DFT results

| compound | symmetry | method | remark | result |
|---|---|---|---|---|
| Ca2CuZn | R3m | rVV10 | - | ρ_calc 3.139 g/cm³; mean NN distance 2.791 Å; lattice parameter a 4.293 Å; c-axis lattice parameter 20.80 Å; mean distance d_avg of the 6 nearest atoms from the Ca site 3.108 Å |
| Ti4C3Sb | P63/mmc, No. 194 | r2SCAN meta-GGA | - | ρ_calc 5.83 g/cm³; cohesion energy 6.40 eV atom⁻¹; density of states at the Fermi energy 0.27 per eV per atom |
| CeFe9Si4 | I4/mcm | r2SCAN meta-GGA | - | ρ_calc 6.77 g/cm³; energy relative to competing phases 19 meV/atom; cohesion energy 4.91 eV atom⁻¹; density of states at the Fermi energy 0.76 per eV per atom |
| a-Si0.68B0.32O0.736N0.736 | - | r2SCAN+rVV10 | a learned potential made the glass | volumetric mass density 2.444 g/cm³; Young's modulus E 123.043 GPa; average cation coordination 3.615; mean bond length ⟨d⟩ 1.620 Å; per-atom formation energy -1.814 eV atom⁻¹ |
| ZnMn2S4 | Fd-3m | r2SCAN meta-GGA | - | ρ_calc 3.90 g/cm³; energy relative to competing phases 39 meV/atom; cohesion energy 3.72 eV atom⁻¹; density of states at the Fermi energy 0.43 per eV per atom |
| Ti2Fe2Ir2ZnSi | R-3m, No. 166 | r2SCAN meta-GGA | - | ρ_calc 11.13 g/cm³; energy relative to competing phases 56 meV/atom; cohesion energy 5.48 eV atom⁻¹ |
| ScHf5N6 | R-3m, No. 166 | r2SCAN meta-GGA | - | ρ_calc 12.22 g/cm³; energy relative to competing phases 3 meV/atom; cohesion energy 7.36 eV atom⁻¹; density of states at the Fermi energy 0.18 per eV per atom |
| Be2Cd2ZnTe5 | R3m, No. 160 | HSE06 hybrid DFT | - | ρ_calc 5.481 g/cm³; mean NN distance 2.567 Å; lattice parameter a 4.302 Å; c-axis lattice parameter 53.66 Å; mean distance d_avg of the 4 nearest atoms from the Be site 2.544 Å |
| Zr24W7ReN48 | Cm, No. 8 | r2SCAN meta-GGA | - | ρ_calc 7.21 g/cm³; cohesion energy 6.77 eV atom⁻¹ |
| FeRh4AgGa2 | P4/mmm, No. 123 | r2SCAN meta-GGA | - | ρ_calc 10.59 g/cm³; mean NN distance 2.605 Å; lattice parameter a 4.252 Å; c-axis lattice parameter 6.199 Å; mean distance d_avg of the 8 nearest atoms from the Ag site 2.685 Å |
| a-Ge22As42Se36 (at.%) | - | r2SCAN+rVV10 | a learned potential made the glass | volumetric mass density 4.621 g/cm³; Young's modulus E 25.671 GPa; mean coordination number 2.863; mean bond length ⟨d⟩ 2.445 Å; per-atom formation energy -0.041 eV atom⁻¹ |
| HfMnSn2 | P21, No. 4 | r2SCAN meta-GGA | - | ρ_calc 9.28 g/cm³; energy relative to competing phases 91 meV/atom; cohesion energy 4.16 eV atom⁻¹; density of states at the Fermi energy 0.43 per eV per atom |